Simulation summary

Ba2BiBrCl6 (Imm2) by hybrid DFT (HSE06) => calculated E_g^dir 3.50 eV
ZnTe (F-43m), +1.6% biaxial strain in the (001) plane by revPBE => energy relative to the unstrained structure 2.714 meV/atom, mean biaxial stress (tension positive) 0.884 GPa